{"formula": "TlPbLaCl6", "sg": "P-6", "xc": "r2SCAN+rVV10", "volume of the conventional unit cell [Å³]": 232.0, "number of atoms in the cell": 9}
{"formula": "ScPdGa", "sg": "Pnma", "xc": "DFT (PBEsol)", "unit cell volume [Å³]": 202.1, "number of atoms in the cell": 12}